Within DFT (r2SCAN), SrLaNi2Ge4 [Amm2] is found to have an unscreened plasma energy of the conduction electrons of 4.35 eV, a lowest bare plasma energy over all polarisations of 3.10 eV, an energy of the lowest-lying plasmon of 14.65 eV, a solar absorptance α_s (opaque) of 47 %, a visible transmittance T_vis at a film thickness of 10 nm of 34 % and a width of the hyperbolic region of 0.00 eV. Within PET-OMat-S (machine-learned potential), CoRh7 [Fm-3m, no. 225] (remark: not the ground state) is found to have a lowest q = 0 optical phonon frequency ν_opt (minus sign if imaginary) of 106.3 1/cm. CsCd2NpBr8 [P-3, no. 147] was studied in hybrid DFT (HSE06), where its theoretical band gap equals 3.37 eV. Within r2SCAN+rVV10, Tl2GdP2S7 [C2/m, no. 12] is found to have a magnetic moment of 0.58 Bohr magnetons per atom. Within r2SCAN+U, Li4NiRuO6 [C2] is found to have a 46 component of the elastic stiffness tensor in Voigt notation of -9.9 GPa. Within r2SCAN+rVV10, the (110) surface plane of Ag2HgSnTe4 [I-42m, no. 121] (outermost layer HgSnTe2, subsurface Ag2Te2) is found to have a work function φ of 5.21 eV. glassy Te0.57S0.27Sb0.16 was studied in r2SCAN with HSE06's shift (remark: a learned potential made the glass), where its refractive index n at λ = 1550 nm equals 4.134. Within r2SCAN+rVV10, BaLa9As8SeS [Pmmm, no. 47] is found to have a magnetic moment of 0.00 Bohr magnetons per atom. Tl2CaPbBr6 [Fm-3m, no. 225] was studied in hybrid DFT (HSE06), where its theoretical minimum direct energy gap equals 4.008 eV and its hole effective mass (harmonic mean over directions) equals 1.079 m0. La5Ni5Zn2 [C2/m] was studied in DFT (r2SCAN), where its density of states at the Fermi level equals 0.56 per eV per atom. Within DFT (r2SCAN), Pd6Ag2BAs [R-3, no. 148] is found to have an unscreened plasma energy of the conduction electrons of 3.23 eV, a lowest bare plasma energy over all polarisations of 3.04 eV, a solar absorptance α_s (opaque) of 44 %, a visible transmittance T_vis at a film thickness of 10 nm of 23 %, a width of the hyperbolic region of 0.00 eV and a mean ε2 over 800–2500 nm (interband only, no Drude term) of 32. Within DFT (r2SCAN), ScTi2Zn2 [C2/m, no. 12] is found to have a principal EFG component V_zz at the Sc site of -2.17 ×10²¹ V/m², a scandium electric field gradient (EFG) asymmetry parameter of 0.32, a Sc quadrupolar coupling constant C_Q (absolute value) of 11.6 MHz and a Sc NQR frequency ν_NQR (highest line) of 2.45 MHz. Within r2SCAN+DMFT at 600 K with U = 4.5 eV, J = 0.7 eV and a fixed double counting, Cr3P [I-4, no. 82] (u: 4.5, j: 0.7, double counting: fixed, bands: r2scan, kelvin: 600) is found to have a percentage of magnetic-ion-derived states at the poorer edge of the DMFT gap E_g, reported as 0 if E_g is zero or set by a wide band of 0.00 %. Ra2InO3Cl [P4/nmm, no. 129] was studied in DFT (r2SCAN), where its in-plane (ab) hole effective mass equals 0.72 m0. CaMn4P12 [Im-3, no. 204] was studied in hybrid DFT (HSE06), where its theoretical band gap equals 0.00 eV. Li2PbO3 [C2/c] was studied in hybrid DFT (HSE06), where its theoretical minimum direct energy gap equals 2.48 eV, its bandgap calculated with spin–orbit coupling (SOC) equals 2.28 eV and its theoretical minimum vertical band gap in the presence of SOC equals 2.48 eV. Within DFT (r2SCAN), LiAg3Ir2O6 [C2/m, no. 12] is found to have a bulk modulus of 109 GPa. Au on Si's site next to C on Si's site in diamond cubic Si [Fd-3m] was studied in hybrid DFT (HSE06), where its pair binding energy for Fermi energy at the valence band edge (positive means attraction) equals 0.51 eV, its pair binding energy for Fermi energy at mid-gap (positive means attraction) equals 0.44 eV, its pair binding energy for Fermi energy at the conduction band edge (positive means attraction) equals 0.52 eV and its pair binding energy for neutral defects (positive means attraction) equals 0.44 eV. In2Ga2PAs3 [R3m, no. 160] (at 2 GPa) was studied in DFT (r2SCAN), where its lowest q = 0 optical phonon frequency ν_opt (minus sign if imaginary) equals 38.97 1/cm. Mg3Cd5S5Te3 [P3m1, no. 156] was studied in DFT (PBEsol), where its Hill-averaged shear modulus G_H equals 14.19 GPa, its Hill Young's modulus E_H equals 38.82 GPa, its elastic stiffness coefficient c11 equals 69.98 GPa, its elastic stiffness coefficient c12 equals 40.47 GPa, its elastic stiffness coefficient c13 equals 36.51 GPa and its elastic stiffness coefficient c33 equals 74.29 GPa. Within r2SCAN+rVV10, Ba3Fe3Se7 [P6_3mc, no. 186] is found to have an electron occupation of the 5p subshell per barium atom of 6.0, an occupied Ba 5p band centre relative to the VBM of -12.58 eV, an electron occupation of the 3d subshell per iron atom of 6.3, an occupied Fe 3d band centre relative to the VBM of -3.44 eV, an electron occupation of the 4p subshell per selenium atom of 5.0 and an occupied Se 4p band centre relative to the VBM of -2.12 eV. Within RPA@r2SCAN, PdCuAl2 [Fm-3m] is found to have a ΔH_f of -0.56 eV atom⁻¹. Within DFT (r2SCAN), LaAg2PuO2Te2 [P4mm, no. 99] is found to have an E_hull of 10 meV atom⁻¹, a crystal binding energy relative to isolated atoms of 4.87 eV atom⁻¹, a density of 8.42 g/cc and a formation energy with SOC of -1.965 eV atom⁻¹. P63/mmc TiSe(10-10) on Fm-3m ZrN(100) was studied in r2SCAN+rVV10, where its work of separation per unit area equals 0.994 J/m^2, its shortest interatomic distance across the interface equals 2.75 Å and its contact potential V_c equals 1.81 eV. Ca2Rh3Cu [R-3m, no. 166] was studied in DFT (r2SCAN), where its 11 component of the elastic stiffness tensor in Voigt notation equals 203 GPa, its 12 component of the elastic stiffness tensor in Voigt notation equals 105 GPa, its 13 component of the elastic stiffness tensor in Voigt notation equals 70.1 GPa, its 33 component of the elastic stiffness tensor in Voigt notation equals 171 GPa, its 44 component of the elastic stiffness tensor in Voigt notation equals 41.0 GPa and its 14 component of the elastic stiffness tensor in Voigt notation equals 8.0 GPa. Within r2SCAN+rVV10, C15H12Br2N2O3 [Cc, no. 9] is found to have a ⟨V_Bader⟩(C) of 9.7 Å3, a ⟨V_Bader⟩(H) of 5.8 Å3, a ⟨V_Bader⟩(O) of 15.2 Å3, a ⟨V_Bader⟩(N) of 12.9 Å3 and a ⟨V_Bader⟩(Br) of 35.3 Å3. Al2S2Te [I4_1md, no. 109] was studied in PET-OMAD-S+D3(BJ) (machine-learned potential), where its ΔH_f equals -0.88 eV atom⁻¹. Within r2SCAN with HSE06 band edges, Pb incorporated on the Bi sublattice (Pb(Bi)) in tetragonal zircon bismuth vanadium tetraoxide (in the growth that favours it most) is found to have a formation energy at the VBM for charge state +1 of 0.46 eV, a formation energy at the VBM for charge state 0 of 1.56 eV and a formation energy at the VBM for charge state -1 of 2.46 eV. Li3DyHo2Te6 [C2/m, no. 12] was studied in r2SCAN+rVV10, where its out-of-plane hole effective mass (⊥ ab) equals 0.37 m0, its m_h* along b equals 0.83 m0 and its hole effective mass along a equals 0.85 m0. RbCdBiBr6 [P312, no. 149] was studied in DFT-LDA (remark: doubtful: it relaxed to a cell whose proportions differ from the given one's by over 8%), where its average volume per atom equals 34.5 Å³ per atom. Sc3MgZn [Cmcm] was studied in DFT (r2SCAN), where its average volume per atom equals 21.6 Å³ per atom. Sr2PdHg [Fm-3m] was studied in r2SCAN+rVV10, where its average volume per atom equals 27.6 Å³ per atom.